| Compound | Theory | Remark | Magnetic moment [μB/formula unit] |
|---|---|---|---|
| orthorhombic perovskite GdRhO3 | BEEF-vdW | the magnetic order is undecided | 0.00 |